Simulation summary

At the r2SCAN level, Sr2AuAl7 (space group P-4m2) shows a minimum Al–Al interatomic distance of 2.63 Å, a shortest Au–Al bond length of 2.63 Å and a shortest Sr–Al bond length of 3.36 Å.
According to r2SCAN, ScIr₅Al₄ (space group P4/mmm, no. 123) has a shortest Ir–Al bond length of 2.55 Å and a shortest Sc–Ir bond length of 2.83 Å.
According to r2SCAN+rVV10, HgIn₂Se₃ (space group C2/m, no. 12) has a shortest In–Se bond length of 2.59 Å and a shortest Hg–In bond length of 2.68 Å.
According to r2SCAN, PdPt₁₄Zn (space group Amm2, no. 38) has a minimum Pt–Pt interatomic distance of 2.73 Å, a shortest Pt–Zn bond length of 2.74 Å and a shortest Pd–Zn bond length of 2.75 Å.
At the r2SCAN level, CrPd₄Ag (space group Pmmm, no. 47) shows a minimum Pd–Pd interatomic distance of 2.68 Å, a shortest Cr–Pd bond length of 2.72 Å and a minimum Ag–Ag interatomic distance of 2.80 Å.
At the r2SCAN level, Sr2RhPtN (space group P4/mmm) shows a shortest Rh–N bond length of 1.87 Å, a shortest Sr–N bond length of 2.67 Å and a shortest Sr–Pt bond length of 3.26 Å.
According to r2SCAN+U, Ra₂NbVO₆ (space group I4/mmm, no. 139) has a shortest Nb–O bond length of 2.01 Å, a shortest V–O bond length of 2.04 Å and a shortest Ra–O bond length of 2.88 Å.
At the r2SCAN level, SrPdSn2 (space group R-3m) shows a shortest Pd–Sn bond length of 2.75 Å and a shortest Sr–Sn bond length of 3.37 Å.
According to r2SCAN, HfTi₅In₂ (space group I4/mmm, no. 139) has a shortest Hf–Ti bond length of 2.88 Å, a minimum Ti–Ti interatomic distance of 2.88 Å and a shortest Ti–In bond length of 2.94 Å.
According to r2SCAN, Sc₆Co₂Te (space group Immm, no. 71) has a minimum Co–Co interatomic distance of 2.21 Å, a shortest Sc–Co bond length of 2.50 Å and a shortest Sc–Te bond length of 2.92 Å.
According to r2SCAN, TaV₄Mo (space group F4̄3m, no. 216) has a minimum V–V interatomic distance of 2.49 Å, a shortest Ta–V bond length of 2.92 Å and a shortest V–Mo bond length of 2.92 Å.
At the r2SCAN level, Ta₆VRu₅ (space group Cmmm, no. 65) shows a shortest Ta–V bond length of 2.68 Å and a shortest Ta–Ru bond length of 2.71 Å.
At the r2SCAN level, V₂CrMn₃ (space group P4/mmm, no. 123) shows a shortest V–Mn bond length of 2.58 Å and a shortest Cr–Mn bond length of 2.63 Å.
According to r2SCAN, Ag₂Ga₃ (space group Fdd2, no. 43) has a shortest Ag–Ga bond length of 2.69 Å and a minimum Ga–Ga interatomic distance of 2.71 Å.
According to r2SCAN, Pt4AgZn5 (space group P4/mmm) has a shortest Pt–Zn bond length of 2.63 Å and a shortest Ag–Zn bond length of 2.81 Å.
According to r2SCAN+rVV10, HgIn₂Cl₂ (space group P2₁/m, no. 11) has a shortest In–Cl bond length of 2.84 Å and a minimum Hg–Hg interatomic distance of 2.98 Å.
At the r2SCAN level, SrMg₆Si₂ (space group P4/mmm, no. 123) shows a minimum Si–Si interatomic distance of 2.47 Å, a shortest Mg–Si bond length of 2.74 Å, a minimum Mg–Mg interatomic distance of 3.14 Å and a shortest Sr–Si bond length of 3.38 Å.
At the r2SCAN+U+rVV10 level, K₃NaFeCl₆ (space group C2/c, no. 15) shows a shortest Fe–Cl bond length of 2.48 Å, a shortest Na–Cl bond length of 2.77 Å and a shortest K–Cl bond length of 3.12 Å.
At the r2SCAN level, FrAgH₂ (space group Fd3̄m, no. 227) shows a shortest Ag–H bond length of 1.88 Å and a shortest Fr–H bond length of 3.60 Å.
At the r2SCAN level, Y₈GaAs₃Se₄ (space group R3̄m, no. 166) shows a shortest Y–Ga bond length of 2.83 Å, a shortest Y–As bond length of 2.86 Å and a shortest Y–Se bond length of 2.95 Å.
At the r2SCAN level, Cs₃Na₂HgF₉ (space group P3̄m1, no. 164) shows a shortest Hg–F bond length of 2.11 Å, a shortest Na–F bond length of 2.20 Å and a shortest Cs–F bond length of 2.98 Å.
According to r2SCAN+rVV10, BaBiP (space group Cmcm, no. 63) has a minimum P–P interatomic distance of 2.37 Å, a minimum Bi–Bi interatomic distance of 3.13 Å and a shortest Ba–P bond length of 3.31 Å.
At the r2SCAN+rVV10 level, C₂H₅CdN₃O₅S (space group P1̄, no. 2) shows a shortest Cd–O bond length of 2.30 Å.
At the r2SCAN level, CuAg₁₂Au₅ (space group C2/m, no. 12) shows a shortest Cu–Au bond length of 2.77 Å, a minimum Ag–Ag interatomic distance of 2.83 Å and a minimum Au–Au interatomic distance of 2.88 Å.